First-principles data

Compound  Symmetry  Theory  Result
Ti$_{9}$Ni$_{2}$Ru$_{18}$B$_{8}$ (titanium nickel ruthenium boride)  P4/mbm  r2SCAN meta-GGA  electron occupation of the 3d subshell per titanium atom 2.7; E$_{F}$-referenced center of mass of the occupied Ti 3d partial DOS -2.24 eV; electron occupation of the 3d subshell per nickel atom 8.6; E$_{F}$-referenced center of mass of the occupied Ni 3d partial DOS -2.27 eV; electron occupation of the 4d subshell per ruthenium atom 7.3; E$_{F}$-referenced center of mass of the occupied Ru 4d partial DOS -2.88 eV
MgNi$_{3}$F$_{8}$ (magnesium nickel fluoride)  R$\bar{3}$m  r²SCAN+U+rVV10  electron occupation of the 3d subshell per nickel atom 8.1; centre of gravity of the occupied Ni 3d states with respect to the top of the valence band -1.60 eV; electron occupation of the 2p subshell per fluorine atom 5.7; centre of gravity of the occupied F 2p states with respect to the top of the valence band -3.03 eV
VSbO$_{2}$  C2/m  r²SCAN+U  electron occupation of the 2p subshell per oxygen atom 5.0; E$_{F}$-referenced center of mass of the occupied O 2p partial DOS -5.20 eV
intermetallic TiNiBi  Pmma  r²SCAN+rVV10  electron occupation of the 3d subshell per titanium atom 2.9; E$_{F}$-referenced center of mass of the occupied Ti 3d partial DOS -2.12 eV; electron occupation of the 3d subshell per nickel atom 8.8; E$_{F}$-referenced center of mass of the occupied Ni 3d partial DOS -2.55 eV; electron occupation of the 6s subshell per bismuth atom 1.8; E$_{F}$-referenced center of mass of the occupied Bi 6s partial DOS -10.86 eV
intermetallic LaAgZn  Pnma  r2SCAN meta-GGA  electron occupation of the 5d subshell per lanthanum atom 2.6; E$_{F}$-referenced center of mass of the occupied La 5d partial DOS -1.91 eV; electron occupation of the 4f subshell per lanthanum atom 0.2; E$_{F}$-referenced center of mass of the occupied La 4f partial DOS -1.39 eV; electron occupation of the 4d subshell per silver atom 9.7; E$_{F}$-referenced center of mass of the occupied Ag 4d partial DOS -5.19 eV
Y$_{6}$GaSe$_{2}$S$_{3}$  C2/m  r2SCAN meta-GGA  electron occupation of the 4d subshell per yttrium atom 2.1; electron occupation of the 4s subshell per gallium atom 1.2; E$_{F}$-referenced center of mass of the occupied Ga 4s partial DOS -6.32 eV; electron occupation of the 4p subshell per gallium atom 2.6; E$_{F}$-referenced center of mass of the occupied Ga 4p partial DOS -1.40 eV; electron occupation of the 4p subshell per selenium atom 4.6
Ba6RhBi2  P21/c  r²SCAN+rVV10  electron occupation of the 6p subshell per bismuth atom 4.9; E$_{F}$-referenced center of mass of the occupied Bi 6p partial DOS -1.97 eV
intermetallic La$_{5}$CoBi$_{2}$  Pbam  r²SCAN+rVV10  electron occupation of the 5d subshell per lanthanum atom 2.2; E$_{F}$-referenced center of mass of the occupied La 5d partial DOS -1.66 eV; electron occupation of the 4f subshell per lanthanum atom 0.2; E$_{F}$-referenced center of mass of the occupied La 4f partial DOS -1.49 eV; electron occupation of the 3d subshell per cobalt atom 7.8; E$_{F}$-referenced center of mass of the occupied Co 3d partial DOS -1.84 eV
Rb$_{3}$Ac(AsO$_{4}$)$_{2}$  P$\bar{3}$m1  r2SCAN meta-GGA  electron occupation of the 4s subshell per arsenic atom 0.5; centre of gravity of the occupied As 4s states with respect to the top of the valence band -7.49 eV; electron occupation of the 4p subshell per arsenic atom 1.2; centre of gravity of the occupied As 4p states with respect to the top of the valence band -4.02 eV; electron occupation of the 2p subshell per oxygen atom 4.9; centre of gravity of the occupied O 2p states with respect to the top of the valence band -1.77 eV
intermetallic ScTi$_{2}$Ir$_{3}$  P4/mmm  r2SCAN meta-GGA  electron occupation of the 3d subshell per scandium atom 1.9; E$_{F}$-referenced center of mass of the occupied Sc 3d partial DOS -2.66 eV; electron occupation of the 3d subshell per titanium atom 2.8; E$_{F}$-referenced center of mass of the occupied Ti 3d partial DOS -3.27 eV; electron occupation of the 5d subshell per iridium atom 8.0; E$_{F}$-referenced center of mass of the occupied Ir 5d partial DOS -3.57 eV
ordered Mg$_{0.375}$Zn$_{0.625}$  Cmmm  r2SCAN meta-GGA  electron occupation of the 3d subshell per zinc atom 10; E$_{F}$-referenced center of mass of the occupied Zn 3d partial DOS -7.72 eV
Ti$_{2}$Te$_{3}$ (titanium telluride)  P$\bar{3}$1c  r²SCAN+rVV10  electron occupation of the 3d subshell per titanium atom 2.9; E$_{F}$-referenced center of mass of the occupied Ti 3d partial DOS -2.20 eV; electron occupation of the 5s subshell per tellurium atom 1.8; E$_{F}$-referenced center of mass of the occupied Te 5s partial DOS -11.77 eV; electron occupation of the 5p subshell per tellurium atom 4.5; E$_{F}$-referenced center of mass of the occupied Te 5p partial DOS -3.44 eV
Y5Fe2Te2  Cmcm  r²SCAN+rVV10  electron occupation of the 4d subshell per yttrium atom 2.2; E$_{F}$-referenced center of mass of the occupied Y 4d partial DOS -1.87 eV; electron occupation of the 3d subshell per iron atom 6.8; E$_{F}$-referenced center of mass of the occupied Fe 3d partial DOS -2.15 eV; electron occupation of the 5s subshell per tellurium atom 1.7; E$_{F}$-referenced center of mass of the occupied Te 5s partial DOS -12.35 eV
AcCr$_{3}$(BO$_{3}$)$_{4}$  R32  r²SCAN+U  electron occupation of the 3d subshell per chromium atom 4.0; centre of gravity of the occupied Cr 3d states with respect to the top of the valence band -2.07 eV; electron occupation of the 6d subshell per actinium atom 1.0; centre of gravity of the occupied Ac 6d states with respect to the top of the valence band -3.82 eV; electron occupation of the 5f subshell per actinium atom 0.4; centre of gravity of the occupied Ac 5f states with respect to the top of the valence band -3.38 eV
RbCd(SCN)3  P21/c  r2SCAN meta-GGA  electron occupation of the 4p subshell per rubidium atom 6.0; centre of gravity of the occupied Rb 4p states with respect to the top of the valence band -9.60 eV; electron occupation of the 4d subshell per cadmium atom 10; centre of gravity of the occupied Cd 4d states with respect to the top of the valence band -7.08 eV; electron occupation of the 2p subshell per carbon atom 2.1; centre of gravity of the occupied C 2p states with respect to the top of the valence band -3.83 eV
intermetallic LaMgCu$_{2}$  P6$_{3}$/mmc  r2SCAN meta-GGA  electron occupation of the 5d subshell per lanthanum atom 2.7; E$_{F}$-referenced center of mass of the occupied La 5d partial DOS -1.92 eV; electron occupation of the 4f subshell per lanthanum atom 0.2; E$_{F}$-referenced center of mass of the occupied La 4f partial DOS -1.74 eV; electron occupation of the 3d subshell per copper atom 9.7; E$_{F}$-referenced center of mass of the occupied Cu 3d partial DOS -3.13 eV
MgCuGe (magnesium copper germanide)  I4/mmm  r2SCAN meta-GGA  electron occupation of the 3d subshell per copper atom 9.7; E$_{F}$-referenced center of mass of the occupied Cu 3d partial DOS -3.82 eV; electron occupation of the 4s subshell per germanium atom 1.7; E$_{F}$-referenced center of mass of the occupied Ge 4s partial DOS -8.94 eV; electron occupation of the 4p subshell per germanium atom 3.8; E$_{F}$-referenced center of mass of the occupied Ge 4p partial DOS -3.29 eV
NaBi3O2(PO4)2  P1  r2SCAN meta-GGA  electron occupation of the 2p subshell per oxygen atom 5.0; centre of gravity of the occupied O 2p states with respect to the top of the valence band -2.70 eV
Mg$_{7}$(HAsO$_{4}$)$_{4}$(AsO$_{4}$)$_{2}$  P$\bar{1}$  r2SCAN meta-GGA  electron occupation of the 2p subshell per oxygen atom 5.1; centre of gravity of the occupied O 2p states with respect to the top of the valence band -2.40 eV
CsPaPt$_{2}$Sb$_{2}$ (cesium protactinium platinum antimonide)  P$\bar{3}$m1  r²SCAN+rVV10  electron occupation of the 5d subshell per platinum atom 8.9; E$_{F}$-referenced center of mass of the occupied Pt 5d partial DOS -3.79 eV; electron occupation of the 5s subshell per antimony atom 1.6; E$_{F}$-referenced center of mass of the occupied Sb 5s partial DOS -9.52 eV; electron occupation of the 5p subshell per antimony atom 3.6; E$_{F}$-referenced center of mass of the occupied Sb 5p partial DOS -2.87 eV
C12H8MoN2O4Zn  P21/m  r²SCAN+rVV10  electron occupation of the 2p subshell per nitrogen atom 3.6; centre of gravity of the occupied N 2p states with respect to the top of the valence band -4.49 eV; electron occupation of the 1s subshell per hydrogen atom 0.7; centre of gravity of the occupied H 1s states with respect to the top of the valence band -5.85 eV; electron occupation of the 3d subshell per zinc atom 9.9; centre of gravity of the occupied Zn 3d states with respect to the top of the valence band -4.31 eV
C$_{12}$H$_{10}$Eu$_{2}$O$_{16}$  P$\bar{1}$  r²SCAN+rVV10  electron occupation of the 5d subshell per europium atom 1.1; centre of gravity of the occupied Eu 5d states with respect to the top of the valence band -4.20 eV; electron occupation of the 4f subshell per europium atom 6.2; centre of gravity of the occupied Eu 4f states with respect to the top of the valence band -1.15 eV; electron occupation of the 1s subshell per hydrogen atom 0.4; centre of gravity of the occupied H 1s states with respect to the top of the valence band -6.54 eV
Ag$_{8}$GeTe$_{6}$  P1  r²SCAN+rVV10  electron occupation of the 4d subshell per silver atom 9.9; centre of gravity of the occupied Ag 4d states with respect to the top of the valence band -4.25 eV; electron occupation of the 4s subshell per germanium atom 1.4; centre of gravity of the occupied Ge 4s states with respect to the top of the valence band -9.71 eV; electron occupation of the 4p subshell per germanium atom 2.5; electron occupation of the 5s subshell per tellurium atom 1.8
ThCo$_{2}$As$_{2}$ (thorium cobalt arsenide)  P4/nmm  r2SCAN meta-GGA  electron occupation of the 6d subshell per thorium atom 2.9; electron occupation of the 5f subshell per thorium atom 0.7; E$_{F}$-referenced center of mass of the occupied Th 5f partial DOS -1.78 eV; electron occupation of the 3d subshell per cobalt atom 7.9; E$_{F}$-referenced center of mass of the occupied Co 3d partial DOS -1.84 eV; electron occupation of the 4s subshell per arsenic atom 1.5
Y$_{2}$TiRh$_{4}$P$_{3}$ (yttrium titanium rhodium phosphide)  P$\bar{4}$m2  r2SCAN meta-GGA  electron occupation of the 3p subshell per phosphorus atom 3.6; E$_{F}$-referenced center of mass of the occupied P 3p partial DOS -4.74 eV
TlCuPO$_{4}$  C2/c  r²SCAN+U  electron occupation of the 3p subshell per phosphorus atom 1.1; centre of gravity of the occupied P 3p states with respect to the top of the valence band -5.46 eV; electron occupation of the 2p subshell per oxygen atom 5.0; centre of gravity of the occupied O 2p states with respect to the top of the valence band -3.33 eV
Ba2Ca3Ag4  P21/c  r2SCAN meta-GGA  electron occupation of the 5p subshell per barium atom 6.0; E$_{F}$-referenced center of mass of the occupied Ba 5p partial DOS -14.33 eV; electron occupation of the 4d subshell per silver atom 9.9; E$_{F}$-referenced center of mass of the occupied Ag 4d partial DOS -5.03 eV
CsPbVS$_{4}$ (cesium lead vanadium sulfide)  P2$_{1}$/m  r²SCAN+rVV10  electron occupation of the 5p subshell per cesium atom 6.0; centre of gravity of the occupied Cs 5p states with respect to the top of the valence band -7.31 eV; electron occupation of the 6s subshell per lead atom 1.9; centre of gravity of the occupied Pb 6s states with respect to the top of the valence band -6.37 eV; electron occupation of the 6p subshell per lead atom 1.4; electron occupation of the 3d subshell per vanadium atom 3.7
La3Ga4Cl  I4/mcm  r2SCAN meta-GGA  electron occupation of the 4p subshell per gallium atom 2.1; E$_{F}$-referenced center of mass of the occupied Ga 4p partial DOS -2.29 eV; electron occupation of the 3p subshell per chlorine atom 5.1; E$_{F}$-referenced center of mass of the occupied Cl 3p partial DOS -6.89 eV
PdSnSe  Pca21  r2SCAN meta-GGA  electron occupation of the 4p subshell per selenium atom 4.5; E$_{F}$-referenced center of mass of the occupied Se 4p partial DOS -3.16 eV
intermetallic Mg$_{6}$IrAg$_{2}$  P$\bar{3}$m1  r2SCAN meta-GGA  electron occupation of the 5d subshell per iridium atom 8.8; E$_{F}$-referenced center of mass of the occupied Ir 5d partial DOS -2.03 eV; electron occupation of the 4d subshell per silver atom 9.9; E$_{F}$-referenced center of mass of the occupied Ag 4d partial DOS -5.45 eV
Pd14CuSn  Amm2  r2SCAN meta-GGA  electron occupation of the 4d subshell per palladium atom 9.3; E$_{F}$-referenced center of mass of the occupied Pd 4d partial DOS -2.52 eV; electron occupation of the 3d subshell per copper atom 9.8; E$_{F}$-referenced center of mass of the occupied Cu 3d partial DOS -2.20 eV; electron occupation of the 5s subshell per tin atom 1.3; E$_{F}$-referenced center of mass of the occupied Sn 5s partial DOS -8.30 eV